According to MACE-MPA-0 (machine-learned potential), TaVIn (Imma) has a lowest ω<sub>opt</sub>(Γ) (< 0 if imaginary) of -60.10 cm⁻¹.
According to MACE-MPA-0 (machine-learned potential), Co<sub>3</sub>N (cobalt nitride) (P6<sub>3</sub>22, hexagonal) has a lowest ω<sub>opt</sub>(Γ) (< 0 if imaginary) of 108.4 cm⁻¹.
At the DFT-PBEsol level, SrLa<sub>2</sub>SnO<sub>6</sub> (strontium lanthanum tin oxide) (R3, rhombohedral) shows a lowest ω<sub>opt</sub>(Γ) (< 0 if imaginary) of 108.8 cm⁻¹, a direction-averaged optical dielectric constant of 4.375, a long-wavelength index of refraction (isotropic average) of 2.092 and a signed birefringence (n<sub>ε</sub> − n<sub>ω</sub>) of -0.064.
At the EAM (force field) level, Pd2Pt2Al (C2/m) (on the lattice of Ni2Pt2Al) shows a lowest ω<sub>opt</sub>(Γ) (< 0 if imaginary) of 112.6 cm⁻¹.